DFT results

| compound | symmetry | theory | result |
|---|---|---|---|
| CuInSiSe₄ | I4̄, #82 | r2SCAN+rVV10 | rms displacement along one axis at 0 K (Cu) 0.054 Å; rms displacement along one axis at 0 K (In) 0.042 Å; rms displacement along one axis at 0 K (Si) 0.049 Å; rms displacement along one axis at 0 K (Se) 0.044 Å |
| BaSr₂AlO₄F | I4/mcm, #140 | r²SCAN | rms displacement along one axis at 0 K (Ba) 0.036 Å; rms displacement along one axis at 0 K (Sr) 0.038 Å; rms displacement along one axis at 0 K (Al) 0.043 Å; rms displacement along one axis at 0 K (O) 0.061 Å; rms displacement along one axis at 0 K (F) 0.062 Å |